Computed values

Au5Zn (P-62m), -0.5% uniaxial strain along [0001] | r²SCAN | mean transverse strain: 0.222 %
Ni9AuSb2 (P4/mmm) | GGA-PBEsol | energy of formation: -0.11 eV per atom
Tl2ReCl6 (Fm-3m), (111) slab, 11.2 Å thick layer | HISS (remark: not the ground state) | surface ionization energy: 7.45 eV
MoTeO6 (R-3) | r²SCAN | electron Frohlich coupling: 1.65 | electron polaron binding: 133 meV | electron polaron mass: 1.0 m_e | hole Frohlich coupling: 3.81 | hole polaron binding: 319 meV | hole polaron mass: 9.7 m_e
Na4SiO4 (P-1), at T = 600 K | r²SCAN | frequency below which heat is carried (50%): 72 cm-1 | frequency below which heat is carried (90%): 239 cm-1
Hf6PtAl2 (P-62m), -2% biaxial strain in the (11-20) plane | r²SCAN | lowest optical phonon at the zone centre (negative if imaginary): 82.56 cm⁻¹
Y2ScS3 (P-3m1) | r²SCAN | field gradient Vzz (Y): -0.34 ×10²¹ V/m² | field gradient's asymmetry (Y): 0.00 | field gradient Vzz (Sc): 0.15 ×10²¹ V/m² | field gradient's asymmetry (Sc): 0.00 | quadrupole coupling size (Sc): 0.822 MHz | highest NQR line (Sc): 0.176 MHz
C28H34N4 (P-1) | r²SCAN+rVV10 | electron density of states mass: 5.8 m_e | effective density of conduction states at 300 K: 3.5e+20 per cm³ | distance to the next conduction band: 0.03 eV | hole mass: 32 m_e | hole density of states mass: 12 m_e | effective density of valence states at 300 K: 9.9e+20 per cm³
CsNaNpTe3 (P2_1/m) | r²SCAN+rVV10 | mean Bader basin volume (Cs): 41.8 Å³ | mean Bader basin volume (Na): 10.2 Å³ | mean Bader basin volume (Np): 23.0 Å³ | mean Bader basin volume (Te): 52.2 Å³
Ba5(AsO4)3S (P2_1/m) | r²SCAN | magnetisation: 0.031 T
La2Au3Ga5 (Ibam) | r²SCAN | electrons per atom (filled shells, Ga 4s): 1.2 | band centre from the Fermi level (filled shells, Ga 4s): -6.58 eV | electrons per atom (filled shells, Ga 4p): 2.2 | band centre from the Fermi level (filled shells, Ga 4p): -3.16 eV
Zr4CuC2N (R-3m) | r²SCAN | states at the Fermi level: 0.50 per eV per atom